Computed values

We ran r²SCAN on tetragonal CaIr2SiSn (I4mm, no. 107) and found that its unit cell volume (10 atoms) is 190.3 Å³.

We ran r2SCAN+rVV10 on tetragonal CaO2 (I4/mmm, no. 139) and found that its unit cell volume is 70.68 Å³, its number of formula units Z is 2 and its volume per atom is 11.78 Å³.

When rhombohedral Li3Al2 (R-3m, no. 166) is calculated with B3LYP, the unit cell volume (hexagonal axes) is 244.8 Å³ and the number of atoms in the cell is 15.

We ran SevenNet-l3i5 (machine-learned potential) on BaMoP2O8 (C2/m) and found that its unit-cell volume is 358.5 Å³ and its number of formula units Z is 2.

When triclinic CaCoP2O7 (P-1, no. 2) is calculated with r2SCAN+U, the cell volume V (Z = 2) is 249.0 Å³ and the volume per atom is 11.32 Å³.

We ran GGA-PBE on zinc-blende CdSe (F-43m) and found that its unit cell volume (8 atoms) is 239.5 Å³ and its volume per atom is 29.94 Å³.

When tetragonal Fe4Co (I4/mmm, no. 139) is calculated with GGA-PBE, the volume of the unit cell (10 atoms) is 115.3 Å³.

When cubic NaCu3TiSe4 (P-43m, no. 215) is calculated with r²SCAN, the unit-cell volume (9 atoms) is 201.2 Å³.

We ran r²SCAN on trigonal Ca3CSe (P-3m1, no. 164) and found that its volume of the conventional unit cell is 289.9 Å³ and its number of formula units Z is 2.

We ran r²SCAN on Mg3Al2Si3O12 (Ia-3d) and found that its conventional cell volume (Z = 8) is 1501 Å³.

We ran HSE06+D3(BJ) on triclinic C12H10Cl2CdN2O4 (P-1, no. 2) and found that its unit-cell volume is 342.3 Å³, its number of atoms in the cell is 31 and its volume per atom is 11.04 Å³.

When trigonal Zn3SiSe2F6 (P-3m1, no. 164) is calculated with r2SCAN+D3(BJ), the unit cell volume is 194.1 Å³ and the number of formula units Z is 1.

We ran GGA-PBEsol on tetragonal MnZn3 (P4/mmm, no. 123) and found that its unit cell volume is 52.29 Å³ and its number of atoms in the cell is 4.

We ran r²SCAN on tetragonal SrCu2Se2 (I4/mmm, no. 139) and found that its volume of the unit cell (10 atoms) is 201.6 Å³.

When orthorhombic FePt5Ni6 (Immm, no. 71) is calculated with PET-OMat-S (machine-learned potential), the cell volume V is 312.5 Å³, the number of atoms in the cell is 24 and the volume per atom is 13.02 Å³.

We ran r²SCAN on tetragonal Co2IrPt2 (P41212, no. 92) and found that its unit cell volume is 270.2 Å³ and its number of atoms in the cell is 20.

When AgInTe2 (R3m) is calculated with MACE-MPA-0 (machine-learned potential), the volume of the unit cell (hexagonal axes) is 422.2 Å³, the number of formula units Z is 3 and the volume per atom is 35.19 Å³.

We ran GGA-PBE on monoclinic La11Co4Ge6 (C2/m, no. 12) and found that its volume of the conventional unit cell is 1108 Å³ and its number of formula units Z is 2.

We ran GFN1-xTB (tight binding) on monoclinic Ga7AlP3As5 (Pm, no. 6) and found that its unit cell volume is 370.1 Å³ and its number of formula units Z is 1.

We ran PBE0 on orthorhombic RbLuZnF6 (Pnma, no. 62) and found that its volume of the unit cell is 581.4 Å³ and its number of atoms in the cell is 36.

When Hf2ZnN (P63/mmc) is calculated with GGA-PBEsol, the unit cell volume (8 atoms) is 122.1 Å³ and the volume per atom is 15.26 Å³.

We ran GGA-PBEsol on tetragonal Hf2ZrTiO8 (I-4, no. 82) and found that its unit cell volume (24 atoms) is 257.8 Å³.

When orthorhombic Na3Li3TePo2 (Imm2, no. 44) is calculated with GGA-PBEsol, the unit cell volume is 519.7 Å³, the number of formula units Z is 2 and the volume per atom is 28.87 Å³.

We ran r2SCAN+U on La2FeVO6 (P21/c) and found that its unit-cell volume is 244.0 Å³, its number of atoms in the cell is 20 and its volume per atom is 12.20 Å³.

When Cd6ZnTe7 (R3m) is calculated with Stillinger-Weber (force field), the conventional cell volume (hexagonal axes) is 1389 Å³ and the number of formula units Z is 3.

When trigonal Zr2TiSnS8 (P-3m1, no. 164) is calculated with r2SCAN+rVV10, the unit cell volume (Z = 1) is 264.0 Å³.

We ran SevenNet-l3i5 (machine-learned potential) on rhombohedral Fe4Co3 (R3, no. 146) and found that its unit cell volume (hexagonal axes, Z = 3) is 243.4 Å³.

When Mg8S4Se3Te (P3m1) is calculated with r²SCAN, the unit cell volume is 402.4 Å³, the number of formula units Z is 1 and the volume per atom is 25.15 Å³.

When defect chalcopyrite HgGa2S4 is calculated with r²SCAN, the unit-cell volume is 320.2 Å³ and the number of formula units Z is 2.

When triclinic MnSb2Se5 (P-1, no. 2) is calculated with r2SCAN+rVV10, the unit-cell volume (Z = 8) is 1635 Å³.

We ran HSE on tetragonal AgAl2S4 (P-42m, no. 111) and found that its unit-cell volume (Z = 1) is 155.2 Å³.

When monoclinic MgCd3SeSTe2 (Cm, no. 8) is calculated with r²SCAN, the unit cell volume (16 atoms) is 484.1 Å³.